Calculated properties

crystal	space group	case	measured	functional	remark	result
SrUP<sub>2</sub>S<sub>8</sub>	P4<sub>2</sub>/mbc	calculated at 300 K	-	r2SCAN+rVV10	-	lattice component of thermal conductivity (κ<sub>l</sub>) 1.7 W m-1 K-1; lattice contribution to thermal conductivity in the isotopically pure limit 1.7 W m-1 K-1; κ<sub>lat</sub> (grain size 100 nm) 0.99 W m-1 K-1; thermal diffusivity α (lattice only) 1.1 mm²/s; constant-volume heat capacity 1.48 MJ/(m³ K); heat-capacity-weighted phonon–phonon linewidth in per cent of frequency 2.1
scandium indium chromium oxide (ScIn<sub>2</sub>CrO<sub>6</sub>)	R3	-	-	r2SCAN+U	-	1D u<sub>rms</sub>(Sc) at 0 K 0.040 Å; 1D u<sub>rms</sub>(In) at 0 K 0.033 Å; 1D u<sub>rms</sub>(Cr) at 0 K 0.035 Å; 1D u<sub>rms</sub>(O) at 0 K 0.053 Å
radium platinum chloride (RaPtCl<sub>6</sub>)	R-3m	under biaxial strain of -0.75% in the (0001) plane	-	hybrid DFT (HSE06)	-	a 9.626 Å; lattice constant c 8.179 Å; calculated density 4.811 g/cm^3; mean NN distance 2.440 Å; d<sub>min</sub>(Pt–first shell) 2.318 Å; maximum first-shell bond length around platinum 2.318 Å
Ba-Mg-Ag-Ga compound BaMgAgGa<sub>2</sub>	Imm2	-	-	DFT (r2SCAN)	-	theoretical VBM–CBM gap 0.00 eV
Co-Ni-Ga-Hg compound Co<sub>2</sub>Ni<sub>2</sub>GaHg<sub>3</sub>	Fmmm	-	-	DFT (r2SCAN)	doubtful: the cell and its end members may not have kept one structure	enthalpy of mixing ΔH<sub>mix</sub> from the P4/mmm end members CoNiGa<sub>2</sub> and CoNiHg<sub>2</sub> 77.89 meV per atom
lanthanum cobalt nitride (La<sub>6</sub>Co<sub>2</sub>N)	C2/m	(010) surface plane, 7.7 Å thick layer	-	BEEF-vdW	doubtful: it includes the strain energy of another functional's geometry	surface energy per unit area 0.63 J/m^2
Ca<sub>2</sub>SiSe<sub>4</sub>	Pnma	point defect Li<sub>Ca</sub>, Wyckoff position 4c at (0.23, 0.25, 0.48)	-	DD-RSH-CAM	further charges may be stable	(1+/0) CTL above the VBM 0.38 eV; (1+/0) CTL below the CBM 3.83 eV; (0/1-) CTL above the VBM 0.92 eV; (0/1-) CTL below the CBM 3.29 eV
gallia (Ga<sub>2</sub>O<sub>3</sub>)	Im-3m	-	Ga2O3 (β, C2/m): bulk modulus = 202 GPa	DFT (r2SCAN)	-	bulk modulus K 155 GPa
Y-Mg-Ga compound YMg<sub>4</sub>Ga<sub>2</sub>	P4<sub>2</sub>/mnm	-	-	DFT (r2SCAN)	-	average Bader charge of Y 1.59 e; average Bader charge of Ga -3.16 e
cesium nickel sulfide (Cs<sub>2</sub>Ni<sub>3</sub>S<sub>4</sub>)	Fmmm	calculated at 300 K	-	DFT (r2SCAN)	-	a-axis lattice thermal conductivity 4.3 W m-1 K-1; b-direction phonon thermal conductivity k<sub>ph</sub> 3.8 W m-1 K-1; κ<sub>lat</sub> (c axis) 0.40 W m-1 K-1
La<sub>4</sub>Te<sub>3</sub>S	Cmmm	-	-	r2SCAN+rVV10	-	main component V<sub>zz</sub> of the EFG tensor at S -0.46 ×10²¹ V/m²; η of the EFG at S 0.26; S quadrupolar coupling magnitude 0.771 MHz; highest S NQR frequency 0.390 MHz
Ga3Al3P4As2	P3m1	-	-	hybrid DFT (HSE06)	-	bulk modulus K 84 GPa